Within DFT (r2SCAN), ZnAu3Mg2Y3 [Amm2, #38] is found to have a density of states at the Fermi level with spin-orbit coupling of 0.66 per eV per atom.
Bi2La2O7 [Fd-3m, #227] was studied in DFT (r2SCAN), where its density of states at the Fermi level with spin-orbit coupling equals 0.48 per eV per atom.